## Ca₃Pt₄As₄ in Pmmm, No. 47
r2SCAN results
unit cell volume: 220.4 Å³
number of atoms in the cell: 11
volume per atom: 20.04 Å³

## Li₂PbSi in P6₃/mmc, No. 194
MACE-MPA-0 (machine-learned potential) results
unit cell volume: 183.3 Å³
number of formula units Z: 2
volume per atom: 22.91 Å³

## RbCuMgTe₂ in Cmme, No. 67
r2SCAN+rVV10 results
volume of the conventional unit cell: 641.0 Å³
number of atoms in the cell: 20

## Nb2O5 in C2
r2SCAN results
unit cell volume (Z = 2): 158.9 Å³
volume per atom: 11.35 Å³